DFT results

AlTeBr (Pnma) / r2SCAN+D4 / formation energy from the elements: -0.88 eV/atom
Hf2MoB2 (P4/mbm) / r2SCAN / formation energy from the elements: -0.67 eV/atom
ZnMn3Se4 (Pmn2_1) / r2SCAN / formation energy from the elements: -0.91 eV/atom
LaFeMoO6 (P2_1/m) / r2SCAN+U / formation energy from the elements: -2.46 eV/atom